1. monoclinic Zr3Ni2Pd2Sb4 (Pm): HSE06+SOC undoped Seebeck coefficient along the third-best conducting direction at room temperature -72 uV/K, undoped Seebeck coefficient along the third-best conducting direction at 600 K -104 uV/K, undoped Seebeck coefficient along the third-best conducting direction at 900 K -112 uV/K
2. monoclinic BiSb3Te3S3 (Cm): r2SCAN+SOC (remark: The undoped crystal's own electrons and holes change the coefficient by 10 μV/K or more up to 10¹⁸ per cm³ at 300 K, up to 10¹⁹ at 600 K and up to 10¹⁹ at 900 K, and the second set's often at heavier doping and lower temperature too. Those values, of which some even have their sign reversed, hang on the gap, and on giving electrons and holes the same relaxation time. r2SCAN usually makes a gap too narrow. HSE06 gives these bands a gap of 0.27 eV) intrinsic S at room temperature -28 uV/K, intrinsic S at 600 K -23 uV/K, intrinsic S at 900 K -20 uV/K
3. hexagonal aluminium monoselenide (P63/mmc): r2SCAN+SOC a-axis Seebeck coefficient αa (undoped, T = 900 K) -664 uV/K
4. monoclinic Ba2CaIn2As4 (C2/m): r2SCAN+SOC (remark: The undoped crystal's own electrons and holes change the coefficient by 10 μV/K or more up to 10¹⁹ per cm³ at 600 K and up to 10¹⁹ at 900 K, and the second set's often at heavier doping and lower temperature too. Those values, of which some even have their sign reversed, hang on the gap, and on giving electrons and holes the same relaxation time. r2SCAN usually makes a gap too narrow. HSE06 gives these bands a gap of 0.76 eV) undoped Seebeck coefficient along the third-best conducting direction at room temperature -218 uV/K, undoped Seebeck coefficient along the third-best conducting direction at 600 K -182 uV/K, undoped Seebeck coefficient along the third-best conducting direction at 900 K -160 uV/K
5. β-tricalcium dinitride: r2SCAN+SOC (remark: The undoped crystal's own electrons and holes change the coefficient by 10 μV/K or more up to 10¹⁸ per cm³ at 900 K, and the second set's often at heavier doping and lower temperature too. Those values hang on the gap, and on giving electrons and holes the same relaxation time. r2SCAN usually makes a gap too narrow. HSE06 gives these bands a gap of 1.72 eV) a-axis Seebeck coefficient αa (undoped, T = 900 K) -523 uV/K, undoped c-axis Seebeck coefficient at 900 K -564 uV/K
6. tetragonal AgIn5Se8 (P-42m): r2SCAN+SOC (remark: The undoped crystal's own electrons and holes change the coefficient by 10 μV/K or more up to 10¹⁸ per cm³ at 600 K and up to 10¹⁹ at 900 K, and the second set's often at heavier doping and lower temperature too. Those values, of which some even have their sign reversed, hang on the gap, and on giving electrons and holes the same relaxation time. r2SCAN usually makes a gap too narrow. HSE06 gives these bands a gap of 1.18 eV) intrinsic S at 600 K -401 uV/K, intrinsic S at 900 K -262 uV/K
7. hexagonal NdAuGe (P63mc): r2SCAN+SOC (remark: The undoped crystal's own electrons and holes change the coefficient by 10 μV/K or more up to 10²⁰ per cm³ at 300 K, up to 10²¹ at 600 K and up to 10²¹ at 900 K, and the second set's often at heavier doping and lower temperature too. Those values, of which some even have their sign reversed, hang on the overlap, and on giving electrons and holes the same relaxation time. r2SCAN can close a real gap) intrinsic S at room temperature -9 uV/K, intrinsic S at 600 K -13 uV/K, intrinsic S at 900 K -14 uV/K
8. hexagonal CaZnSn (P63/mmc): HSE06+SOC a-axis Seebeck coefficient αa (undoped, T = 300 K) -36 uV/K, a-axis Seebeck coefficient αa (undoped, T = 600 K) -53 uV/K, a-axis Seebeck coefficient αa (undoped, T = 900 K) -57 uV/K, undoped c-axis Seebeck coefficient at 600 K -69 uV/K, undoped c-axis Seebeck coefficient at 900 K -103 uV/K
9. monoclinic PtP2S6 (C2): HSE06+SOC Seebeck coefficient α (undoped, direction of maximum σ, T = 900 K) 80 uV/K, Seebeck coefficient S of the undoped material at 900 K along the axis of second-highest conductivity -82 uV/K, undoped Seebeck coefficient along the third-best conducting direction at 900 K -482 uV/K
10. monoclinic InSbS (Cm): HSE06+SOC Seebeck coefficient α (undoped, direction of maximum σ, T = 600 K) -633 uV/K, Seebeck coefficient α (undoped, direction of maximum σ, T = 900 K) -418 uV/K, Seebeck coefficient S of the undoped material at 600 K along the axis of second-highest conductivity -43 uV/K, Seebeck coefficient S of the undoped material at 900 K along the axis of second-highest conductivity -37 uV/K, undoped Seebeck coefficient along the third-best conducting direction at 600 K -428 uV/K, undoped Seebeck coefficient along the third-best conducting direction at 900 K -312 uV/K
11. rhombohedral antimony(III) selenide (R-3c): HSE06+SOC a-axis Seebeck coefficient αa (undoped, T = 300 K) 4 uV/K, a-axis Seebeck coefficient αa (undoped, T = 600 K) 17 uV/K, a-axis Seebeck coefficient αa (undoped, T = 900 K) 23 uV/K, undoped c-axis Seebeck coefficient at room temperature -193 uV/K, undoped c-axis Seebeck coefficient at 600 K -164 uV/K, undoped c-axis Seebeck coefficient at 900 K -141 uV/K
12. CuCdAlTe3 (Cm): HSE06+SOC intrinsic S at 900 K -317 uV/K